DFT results

Compound, Space group, Method, Surface energy γ of the lowest-energy face in its most stable termination [J/m^2], Work function of the most stable termination of the lowest-energy surface [eV]
LaIr2P, P6_222, r2SCAN, 1.46, 2.31